r2SCAN meta-GGA run on perovskite SrHfS3 in Pnma finished: wavenumber shift per unit pressure of the highest-lying mode = 5.7 cm-1/GPa, Grüneisen parameter of the highest-frequency mode = 1.05, minimum phonon Gruneisen parameter with a low-frequency cutoff of 50 cm-1 = 0.7, bulk modulus B = 78 GPa